DFT results

r2SCAN run on orthorhombic zirconium titanium nitride ZrTi2N4 (Cmcm) finished: EFG V_zz (Zr) = 14.9 ×10²¹ V/m², asymmetry parameter of the electric field gradient at Zr = 0.68, Zr NQCC (absolute value) = 63.3 MHz, max. NQR freq. (Zr) = 17.7 MHz, EFG V_zz (Ti) = -1.02 ×10²¹ V/m², asymmetry parameter of the electric field gradient at Ti = 0.55
r2SCAN run on Rb2Pb2Si2O7 (P-3m1) finished: EFG V_zz (Si) = 3.27 ×10²¹ V/m², asymmetry parameter of the electric field gradient at Si = 0.00
r2SCAN run on trigonal intermetallic CaAu2ZnGa2 (P-3m1) finished: EFG V_zz (Ca) = -0.61 ×10²¹ V/m², asymmetry parameter of the electric field gradient at Ca = 0.00, Ca NQCC (absolute value) = 0.607 MHz, max. NQR freq. (Ca) = 0.130 MHz, EFG V_zz (Zn) = 1.89 ×10²¹ V/m², asymmetry parameter of the electric field gradient at Zn = 0.00
r2SCAN run on tetragonal intermetallic Ca2PdGa3Al4 (P-4m2) finished: EFG V_zz (Ca) = -0.90 ×10²¹ V/m², asymmetry parameter of the electric field gradient at Ca = 0.49, Ca NQCC (absolute value) = 0.890 MHz, max. NQR freq. (Ca) = 0.186 MHz, EFG V_zz (Pd) = -4.49 ×10²¹ V/m², asymmetry parameter of the electric field gradient at Pd = 0.00
r2SCAN+U run on orthorhombic yttrium molybdenum fluoride YMo2F11 (Ibam) finished: EFG V_zz (Y) = 4.69 ×10²¹ V/m², asymmetry parameter of the electric field gradient at Y = 0.52, EFG V_zz (Mo) = 13.1 ×10²¹ V/m², asymmetry parameter of the electric field gradient at Mo = 0.83, Mo NQCC (absolute value) = 6.96 MHz, max. NQR freq. (Mo) = 1.89 MHz
r2SCAN run on ZrSi2-type hafnium digermanide finished: EFG V_zz (Hf) = -3.21 ×10²¹ V/m², asymmetry parameter of the electric field gradient at Hf = 0.48, Hf NQCC (absolute value) = 262 MHz, max. NQR freq. (Hf) = 54.8 MHz
r2SCAN run on tetragonal scandium gold silicide ScAu6Si2 (P4/mmm) finished: EFG V_zz (Sc) = -0.51 ×10²¹ V/m², asymmetry parameter of the electric field gradient at Sc = 0.00, Sc NQCC (absolute value) = 2.69 MHz, max. NQR freq. (Sc) = 0.576 MHz, asymmetry parameter of the electric field gradient at Si = 0.00
r2SCAN+rVV10 run on In(NH3)(NH2)F2 (P21/c) finished: EFG V_zz (In) = -6.34 ×10²¹ V/m², asymmetry parameter of the electric field gradient at In = 0.95, In NQCC (absolute value) = 118 MHz, max. NQR freq. (In) = 18.2 MHz
r2SCAN run on tetragonal intermetallic La3MgPd2 (P4/mmm) finished: EFG V_zz (Mg) = 0.13 ×10²¹ V/m², asymmetry parameter of the electric field gradient at Mg = 0.00, Mg NQCC (absolute value) = 0.626 MHz, max. NQR freq. (Mg) = 0.188 MHz, EFG V_zz (Pd) = -0.92 ×10²¹ V/m², asymmetry parameter of the electric field gradient at Pd = 0.00
r2SCAN+rVV10 run on monoclinic SrSiS3 (P21/c) finished: EFG V_zz (Sr) = -4.37 ×10²¹ V/m², asymmetry parameter of the electric field gradient at Sr = 0.72, Sr NQCC (absolute value) = 32.2 MHz, max. NQR freq. (Sr) = 5.13 MHz, EFG V_zz (Si) = -3.79 ×10²¹ V/m², asymmetry parameter of the electric field gradient at Si = 0.86
r2SCAN+rVV10 run on MgBi2 (P4/nmm) finished: EFG V_zz (Mg) = -1.91 ×10²¹ V/m², asymmetry parameter of the electric field gradient at Mg = 0.00, Mg NQCC (absolute value) = 9.21 MHz, max. NQR freq. (Mg) = 2.76 MHz
r2SCAN+rVV10 run on tetragonal Ca4BiSbS (I4mm) finished: EFG V_zz (Bi) = -25.8 ×10²¹ V/m², asymmetry parameter of the electric field gradient at Bi = 0.00, Bi NQCC (absolute value) = 263 MHz, max. NQR freq. (Bi) = 43.9 MHz, EFG V_zz (Sb) = -12.2 ×10²¹ V/m², asymmetry parameter of the electric field gradient at Sb = 0.00
r2SCAN run on monoclinic Rb2TcCl2F4 (C2/m) finished: EFG V_zz (Rb) = -3.08 ×10²¹ V/m², asymmetry parameter of the electric field gradient at Rb = 0.44, Rb NQCC (absolute value) = 9.93 MHz, max. NQR freq. (Rb) = 5.12 MHz, EFG V_zz (Tc) = 9.95 ×10²¹ V/m², asymmetry parameter of the electric field gradient at Tc = 0.24
r2SCAN+rVV10 run on CsAt2 (I4/mmm) finished: EFG V_zz (Cs) = 1.89 ×10²¹ V/m², asymmetry parameter of the electric field gradient at Cs = 0.01, Cs NQCC (absolute value) = 0.156 MHz, max. NQR freq. (Cs) = 0.034 MHz
r2SCAN run on tetragonal Sr2Ti2As2OF2 (I4/mmm) finished: EFG V_zz (Sr) = 1.15 ×10²¹ V/m², asymmetry parameter of the electric field gradient at Sr = 0.01, Sr NQCC (absolute value) = 8.49 MHz, max. NQR freq. (Sr) = 1.41 MHz, EFG V_zz (Ti) = 6.32 ×10²¹ V/m², asymmetry parameter of the electric field gradient at Ti = 0.05
r2SCAN run on hexagonal intermetallic Ti2RhAuAl2 (P-6m2) finished: EFG V_zz (Ti) = -3.62 ×10²¹ V/m², asymmetry parameter of the electric field gradient at Ti = 0.02, Ti NQCC (absolute value) = 21.6 MHz, max. NQR freq. (Ti) = 4.64 MHz, EFG V_zz (Rh) = 7.51 ×10²¹ V/m², asymmetry parameter of the electric field gradient at Rh = 0.04
r2SCAN run on CaYS2 (P63/mmc) finished: EFG V_zz (S) = -0.68 ×10²¹ V/m², asymmetry parameter of the electric field gradient at S = 0.00, S NQCC (absolute value) = 1.15 MHz, max. NQR freq. (S) = 0.574 MHz
r2SCAN run on monoclinic lithium lanthanum bismuth sulfide Li3LaBi2S6 (C2/m) finished: EFG V_zz (La) = 1.64 ×10²¹ V/m², asymmetry parameter of the electric field gradient at La = 0.00, La NQCC (absolute value) = 8.18 MHz, max. NQR freq. (La) = 1.75 MHz, EFG V_zz (Bi) = 2.12 ×10²¹ V/m², asymmetry parameter of the electric field gradient at Bi = 0.41
r2SCAN run on orthorhombic intermetallic SrNiIn4 (Cmcm) finished: EFG V_zz (Sr) = 3.36 ×10²¹ V/m², asymmetry parameter of the electric field gradient at Sr = 0.35, Sr NQCC (absolute value) = 24.8 MHz, max. NQR freq. (Sr) = 4.09 MHz, EFG V_zz (Ni) = -1.14 ×10²¹ V/m², asymmetry parameter of the electric field gradient at Ni = 0.19
r2SCAN+U+rVV10 run on monoclinic sodium copper manganese chloride NaCuMnCl5 (C2/c) finished: EFG V_zz (Na) = 0.90 ×10²¹ V/m², asymmetry parameter of the electric field gradient at Na = 0.29, Na NQCC (absolute value) = 2.25 MHz, max. NQR freq. (Na) = 1.14 MHz, EFG V_zz (Cu) = -12.9 ×10²¹ V/m², asymmetry parameter of the electric field gradient at Cu = 0.08
r2SCAN run on hexagonal intermetallic YPt3Cu2 (P6/mmm) finished: EFG V_zz (Y) = 3.72 ×10²¹ V/m², asymmetry parameter of the electric field gradient at Y = 0.00, EFG V_zz (Cu) = -5.59 ×10²¹ V/m², asymmetry parameter of the electric field gradient at Cu = 0.00, Cu NQCC (absolute value) = 29.8 MHz, max. NQR freq. (Cu) = 14.9 MHz
r2SCAN run on Mn3CoP4 (Pm) finished: EFG V_zz (Co) = 1.34 ×10²¹ V/m², asymmetry parameter of the electric field gradient at Co = 0.39, Co NQCC (absolute value) = 13.6 MHz, max. NQR freq. (Co) = 2.87 MHz
r2SCAN run on tetragonal intermetallic CaLa3Au4 (I4/mmm) finished: EFG V_zz (Ca) = 0.34 ×10²¹ V/m², asymmetry parameter of the electric field gradient at Ca = 0.00, Ca NQCC (absolute value) = 0.336 MHz, max. NQR freq. (Ca) = 0.072 MHz
r2SCAN run on orthorhombic scandium palladium sulfide Sc2PdS (Cmcm) finished: EFG V_zz (S) = 1.20 ×10²¹ V/m², asymmetry parameter of the electric field gradient at S = 0.65, S NQCC (absolute value) = 2.02 MHz, max. NQR freq. (S) = 1.08 MHz